DFT results

Q: What does r²SCAN+rVV10 with HSE06 band edges give for P61 indium(III) selenide (10-10)/P63/mmc molybdenum ditelluride (0001)?
A: The valence offset (film less substrate) is -0.894 eV and the conduction offset (film less substrate) is -0.238 eV.

Task: estimate the r2SCAN result for Al5GaN6 [P3m1].
Answer: lowest optical phonon at the zone centre (negative if imaginary) 101.9 cm⁻¹, mean lattice thermal conductivity at 300 K 141.4 W/(m K), lattice thermal conductivity across the c axis at 300 K 180.3 W/(m K) and mean lattice thermal conductivity at 300 K with a single isotope of each element 146.0 W/(m K)

Task: estimate the PBEsol result for Al2PAs [P-4m2] (at 2 GPa) (remark: doubtful).
Answer: static permittivity 10.9

Q: What does r2SCAN give for C15 TaV2 [Fd-3m] (600 K)?
A: The cubic forces at classical thermal displacements percent of harmonic is 13, the four phonon percent of heat carrying phonons scattering is 7 and the tunnelling percent of conductivity is 1.